Q: What does DFT (r2SCAN) give for Pd2AgCd3 (P4/mmm)?
A: The E_hull is 4 meV per atom, the E_coh is 2.71 eV atom⁻¹, the density of states at the Fermi level is 0.32 per eV per atom, the bare Sommerfeld coefficient is 4.44 mJ/(mol K²) and the density ρ is 10.38 g/cm^3.

Task: estimate the r2SCAN+U result for Ni₁₅Ti₄O₂₄ (P3̄m1, trigonal).
Answer: constant-volume heat capacity at 50 K 64 J/(mol K), constant-volume heat capacity at 100 K 280 J/(mol K), constant-volume heat capacity at 200 K 636 J/(mol K), constant-volume heat capacity at 298 K 817 J/(mol K), constant-volume heat capacity at 600 K 993 J/(mol K) and constant-volume heat capacity at 1000 K 1045 J/(mol K)

Task: estimate the DFT (r2SCAN) result for RaAl₄S₇ (Pmn2₁, orthorhombic).
Answer: constant-volume heat capacity at 50 K 66 J/(mol K), constant-volume heat capacity at 100 K 136 J/(mol K), constant-volume heat capacity at 200 K 218 J/(mol K), constant-volume heat capacity at 298 K 256 J/(mol K), constant-volume heat capacity at 600 K 287 J/(mol K) and constant-volume heat capacity at 1000 K 295 J/(mol K)

Q: What does DFT (r2SCAN) give for Sr₂Ir₂In₃Sn (Cm, monoclinic)?
A: The E_hull is 0.0 meV per atom, the E_coh is 4.09 eV atom⁻¹, the density of states at the Fermi level is 0.44 per eV per atom, the bare Sommerfeld coefficient is 8.40 mJ/(mol K²), the density ρ is 8.73 g/cm^3 and the DFT+SOC formation energy is -0.543 eV atom⁻¹.

Task: estimate the DFT (r2SCAN) result for MnCu₅Zn₆ (Immm, orthorhombic).
Answer: E_hull 30 meV per atom, E_coh 2.72 eV atom⁻¹, density of states at the Fermi level 0.29 per eV per atom, bare Sommerfeld coefficient 8.2 mJ/(mol K²) and density ρ 8.30 g/cm^3

Task: estimate the DFT (r2SCAN) result for Y₂Rh₂Zn (Immm, orthorhombic).
Answer: E_hull 0.0 meV per atom, E_coh 4.93 eV atom⁻¹, density of states at the Fermi level 0.49 per eV per atom, bare Sommerfeld coefficient 5.80 mJ/(mol K²) and density ρ 7.54 g/cm^3

Task: estimate the DFT (r2SCAN) result for Ca₅Ni₂Sb (I4/mcm, tetragonal).
Answer: E_hull 53 meV per atom, E_coh 3.19 eV atom⁻¹, density of states at the Fermi level 0.51 per eV per atom, bare Sommerfeld coefficient 9.52 mJ/(mol K²), density ρ 3.38 g/cm^3 and DFT+SOC formation energy -0.410 eV atom⁻¹

Task: estimate the r2SCAN+rVV10 result for Ra₂H₂Te (I4/mmm, tetragonal).
Answer: phonon entropy S_ph(50 K) 41.5 J/(mol K), phonon entropy S_ph(100 K) 85.0 J/(mol K), phonon entropy S_ph(200 K) 136.5 J/(mol K), phonon entropy S_ph(298 K) 170.5 J/(mol K), phonon entropy S_ph(600 K) 243.0 J/(mol K) and phonon entropy S_ph(1000 K) 303.0 J/(mol K)